DFT results

crystal  symmetry  system  theory  result
Ce4 H4 N5 Th1  I-4, #82  -  r²SCAN  effective mass of electrons 22.00 m₀
La2 O5 Se2 Zr2  I4/mmm, #139  holes  r2SCAN+SOC  peak thermoelectric power factor per relaxation time at 300 K 4.2 ×10¹⁰ W/(m K² s); peak thermoelectric power factor per relaxation time at 600 K 8.0 ×10¹⁰ W/(m K² s); peak thermoelectric power factor per relaxation time at 900 K 16 ×10¹⁰ W/(m K² s)
Li2Se2AsPS2  Pm  -  PET-MAD-S 1.6 (machine-learned potential)  formation enthalpy -0.7 eV/atom
Cr2 V1 W1  P4/mmm, #123  -  r²SCAN  vanadium electric field gradient (V_zz) 0.27 ×10²¹ V/m²; EFG asymmetry parameter η at the V site 0.00; magnitude of the V quadrupole coupling constant 0.338 MHz; V NQR frequency ν_NQR (highest line) 0.072 MHz; tungsten electric field gradient (V_zz) -2.48 ×10²¹ V/m²; EFG asymmetry parameter η at the W site 0.00